Simulation summary

DFT (PBEsol) predicts that Mn4Cu3Al [Immm, No. 71] has a conventional cell volume of 179.8 Å³ and a number of formula units Z of 2.

DFT-LDA predicts that ZrSn [P4/mmm, No. 123] has a unit cell volume (Z = 1) of 42.12 Å³.

r2SCAN+rVV10 predicts that L21 Ni2MnSn has a cell volume V of 215.5 Å³ and a number of atoms in the cell of 16.

DFT (PBE) gives Sn2GeC [Pm] a cell volume V (12 atoms) of 265.1 Å³.

r2SCAN meta-GGA gives K2Sr3Br8 [C2/m, No. 12] a unit-cell volume (Z = 2) of 1066 Å³ and a volume per atom of 41.00 Å³.

rev-vdW-DF2 gives (SCl2)(I2) [C2/c, No. 15] a cell volume of 683.0 Å³, a number of formula units Z of 4 and a volume per atom of 34.15 Å³.

DFT (PBEsol) gives Li2VBiO6 [R3, No. 146] a unit cell volume (hexagonal axes) of 329.9 Å³ and a number of atoms in the cell of 30.

r2SCAN meta-GGA predicts that NbV2P [Cmcm, No. 63] has a conventional cell volume of 223.8 Å³ and a number of formula units Z of 4.

r2SCAN meta-GGA gives La2Co4ZnGe3 [P-4m2, No. 115] a unit cell volume of 166.7 Å³ and a number of formula units Z of 1.

HSE06 hybrid DFT gives LiGaGe [F-43m, No. 216] a unit-cell volume of 212.1 Å³ and a number of atoms in the cell of 12.

DFT (PBE) predicts that GeSi4C4Sn [Imm2, No. 44] has a volume of the conventional unit cell of 261.9 Å³ and a number of formula units Z of 2.

r2SCAN meta-GGA predicts that TbScGeSiH2 [Amm2] has a unit-cell volume of 169.8 Å³ and a number of atoms in the cell of 12.

r2SCAN+D3(BJ) predicts that LiCa2BiO [P4/mmm] has a volume of the unit cell (Z = 1) of 100.7 Å³.

SevenNet-l3i5 (machine-learned potential) gives FeCo4Ni8 [C2/m, No. 12] a volume of the unit cell of 280.8 Å³, a number of atoms in the cell of 26 and a volume per atom of 10.80 Å³.

BLYP predicts that RhCu2Al3 [P-3m1, No. 164] has a unit cell volume (Z = 1) of 83.63 Å³.

r2SCAN meta-GGA gives CaPt3P2F2 [P63/mmc, No. 194] a unit cell volume of 308.3 Å³ and a number of atoms in the cell of 16.

SevenNet-l3i5 (machine-learned potential) gives Zr4GeO10 [Immm] a unit cell volume (Z = 2) of 329.9 Å³ and a volume per atom of 11.00 Å³.

SevenNet-0+D3(BJ) (machine-learned potential) gives LiInF4 [Pbcn] a unit cell volume of 286.9 Å³ and a number of formula units Z of 4.

r2SCAN meta-GGA predicts that ordered In0.25Sc0.75N [Pmm2, No. 25] has a unit cell volume of 109.7 Å³, a number of atoms in the cell of 8 and a volume per atom of 13.72 Å³.

r2SCAN meta-GGA gives SrMnF6 [R-3m, No. 166] a unit cell volume (hexagonal axes) of 296.6 Å³ and a number of atoms in the cell of 24.

AM05 gives ordered Mg0.4Hg0.2Zn0.4Te [R3m, No. 160] a cell volume V (hexagonal axes, 30 atoms) of 943.0 Å³.

r2SCAN meta-GGA predicts that Na3TmHg2Pb2 [R3m, No. 160] has a unit cell volume (hexagonal axes) of 609.4 Å³ and a number of formula units Z of 3.

DFT (PBE) predicts that 1T-LiTiS2 has a unit-cell volume (4 atoms) of 63.64 Å³.

r2SCAN meta-GGA predicts that Ag2CrO2 [P-3m1, No. 164] has a cell volume (5 atoms) of 65.12 Å³ and a volume per atom of 13.02 Å³.